{"compound": "Al7 Ca3 Ga4", "space_group": "C2/m, monoclinic", "method": "r²SCAN", "remark": "metallic, and in good metals electrons carry most of the heat", "bulk modulus divided by modulus of rigidity": 1.54, "v_l [km s⁻¹]": 5.79, "S-wave velocity V_S [km s⁻¹]": 3.42, "average elastic wave velocity v_m [km s⁻¹]": 3.78, "Θ_D [K]": 419, "minimum lattice thermal conductivity [W m-1 K-1]": 0.97}
{"compound": "Bi2 Ga1 O5", "space_group": "C2/c, monoclinic", "method": "r²SCAN", "remark": "metallic, and in good metals electrons carry most of the heat", "bulk modulus divided by modulus of rigidity": 2.53, "v_l [km s⁻¹]": 4.19, "S-wave velocity V_S [km s⁻¹]": 2.13, "average elastic wave velocity v_m [km s⁻¹]": 2.39, "Θ_D [K]": 285, "minimum lattice thermal conductivity [W m-1 K-1]": 0.76}
{"compound": "Mo3 Ti1 V8", "space_group": "P3m1, trigonal", "method": "r²SCAN", "remark": "metallic, and in good metals electrons carry most of the heat", "bulk modulus divided by modulus of rigidity": 2.90, "v_l [km s⁻¹]": 6.50, "S-wave velocity V_S [km s⁻¹]": 3.16, "average elastic wave velocity v_m [km s⁻¹]": 3.55, "Θ_D [K]": 436, "minimum lattice thermal conductivity [W m-1 K-1]": 1.2}
{"compound": "Al1 Au3 V12", "space_group": "Pmmm, orthorhombic", "method": "r²SCAN", "remark": "metallic, and in good metals electrons carry most of the heat", "bulk modulus divided by modulus of rigidity": 1.87, "v_l [km s⁻¹]": 5.35, "S-wave velocity V_S [km s⁻¹]": 2.99, "average elastic wave velocity v_m [km s⁻¹]": 3.33, "Θ_D [K]": 408, "minimum lattice thermal conductivity [W m-1 K-1]": 1.1}
{"compound": "Ga4 La1 Y1", "space_group": "I-4m2, tetragonal", "method": "r²SCAN", "remark": "metallic, and in good metals electrons carry most of the heat", "bulk modulus divided by modulus of rigidity": 1.46, "v_l [km s⁻¹]": 4.88, "S-wave velocity V_S [km s⁻¹]": 2.92, "average elastic wave velocity v_m [km s⁻¹]": 3.23, "Θ_D [K]": 342, "minimum lattice thermal conductivity [W m-1 K-1]": 0.75}
{"compound": "BaTi2As2O", "space_group": "P4/mmm", "method": "r²SCAN", "remark": "metallic, and in good metals electrons carry most of the heat", "bulk modulus divided by modulus of rigidity": 1.93, "v_l [km s⁻¹]": 4.98, "S-wave velocity V_S [km s⁻¹]": 2.76, "average elastic wave velocity v_m [km s⁻¹]": 3.07, "Θ_D [K]": 336, "minimum lattice thermal conductivity [W m-1 K-1]": 0.79}
{"compound": "Ga1 S2 Sc3", "space_group": "Immm, orthorhombic", "method": "r²SCAN", "remark": "metallic, and in good metals electrons carry most of the heat", "bulk modulus divided by modulus of rigidity": 1.53, "v_l [km s⁻¹]": 6.55, "S-wave velocity V_S [km s⁻¹]": 3.87, "average elastic wave velocity v_m [km s⁻¹]": 4.29, "Θ_D [K]": 480, "minimum lattice thermal conductivity [W m-1 K-1]": 1.1}
{"compound": "Au2AlBi", "space_group": "R-3m", "method": "r²SCAN", "remark": "metallic, and in good metals electrons carry most of the heat", "bulk modulus divided by modulus of rigidity": 3.36, "v_l [km s⁻¹]": 3.27, "S-wave velocity V_S [km s⁻¹]": 1.51, "average elastic wave velocity v_m [km s⁻¹]": 1.70, "Θ_D [K]": 182, "minimum lattice thermal conductivity [W m-1 K-1]": 0.45}